DFT results

AlEuSiN3 [P21, #4] by GGA-PBEsol → f-electron excitation energy to the unoccupied bands in the Hubbard-I approximation 1.7 eV